Formula; Symmetry; Method; Result
AlTiC2; P4/mmm, No. 123; PET-OMat-S (machine-learned potential); "conventional cell volume 40.06 Å³; number of atoms in the cell 4"
NbCsTeO6; P312, No. 149; PBEsol; "volume of the conventional unit cell 163.2 Å³; number of formula units Z 1"
ZnMg3O4; Cmmm, No. 65; rigid-ion Morse (force field); "unit cell volume 150.5 Å³; number of atoms in the cell 16"
Hf3TiPd2; P4mm; r2SCAN; "unit-cell volume 110.8 Å³; number of atoms in the cell 6"
Sr3GeO4(O2); Cmc21; r2SCAN+rVV10; conventional cell volume (40 atoms) 600.4 Å³
In3P2O8; I-43d, No. 220; r2SCAN; "conventional cell volume 1393 Å³; number of formula units Z 8"
PtBrF; P3m1, No. 156; r2SCAN+rVV10; cell volume V (Z = 3) 183.2 Å³
TiSnSr2O6; P4/mmm, No. 123; BLYP; "volume of the unit cell 134.6 Å³; number of atoms in the cell 10"
Al2PAs; R-3m, No. 166; revPBE+D3(BJ); "cell volume V (hexagonal axes) 194.9 Å³; number of atoms in the cell 12"
Al2PbO4; Amm2, No. 38; PBE; unit cell volume (Z = 4) 390.9 Å³
NbCu2; P6422; PBE; "volume of the unit cell 129.1 Å³; number of atoms in the cell 9"
CrBrCl2; C2/m, No. 12; r2SCAN+U+rVV10; "cell volume V 379.5 Å³; number of formula units Z 4; volume per atom 23.72 Å³"
RuTi3Ni4Ge4; P3m1; PBEsol; "cell volume 159.2 Å³; number of atoms in the cell 12"
rock-salt HfN; Fm-3m; PBEsol; "unit cell volume (8 atoms) 91.59 Å³; volume per atom 11.45 Å³"
NbTi2N3; Immm, No. 71; r2SCAN; "cell volume 119.3 Å³; number of formula units Z 2"
Rb3YF6; I4/mmm; HSE06; cell volume V (20 atoms) 487.6 Å³